Computed values

MgAg₃Zn₃ in #176
functional: PET-MAD-S 1.6 (machine-learned potential)
volume of the conventional unit cell (14 atoms): 223.4 Å³

In₃AlGa₂S₃Se₃ in #8
functional: rVV10
volume of the unit cell (Z = 2): 633.1 Å³

BaPdSi3 in Fmm2
functional: DFT-PBEsol
conventional cell volume (20 atoms): 385.4 Å³
volume per atom: 19.27 Å³

LaPtO in #63
functional: DFT (LDA)
unit cell volume: 223.6 Å³
number of formula units Z: 4
volume per atom: 18.63 Å³

TiMoSi₄ in #22
functional: DFT-PBEsol
unit cell volume (24 atoms): 324.3 Å³

Sr₂ScSbO₆ in #87
functional: DFT (r2SCAN)
cell volume V: 260.5 Å³
number of atoms in the cell: 20
volume per atom: 13.03 Å³

La₇Ag₈InO₁₆ in #166
functional: B3LYP
unit cell volume (hexagonal axes, 96 atoms): 1873 Å³

LiIn in P4/mmm
functional: revPBE
cell volume (2 atoms): 41.01 Å³

Ba₂Y₂LiCuSe₆ in #6
functional: DFT-PBEsol
unit cell volume (12 atoms): 316.2 Å³

MoAl₃ in #71
functional: DFT (r2SCAN)
volume of the unit cell (8 atoms): 119.8 Å³

ScSn in #63
functional: hybrid DFT (HSE06)
unit-cell volume: 189.0 Å³
number of atoms in the cell: 8

Ta2S in P4/nmm
functional: rev-vdW-DF2
cell volume (Z = 2): 101.2 Å³